Simulation summary

Q: What does PET-OMat-S+D3(BJ) (machine-learned potential) give for ordered ZnSe₀.₅Te₀.₅ (space group P3m1)?
A: The unit-cell volume is 305.4 Å³ and the number of atoms in the cell is 12.

Q: What does r2SCAN meta-GGA give for Co1 P1 Zr1 (space group Pnma)?
A: The unit-cell volume (12 atoms) is 165.5 Å³.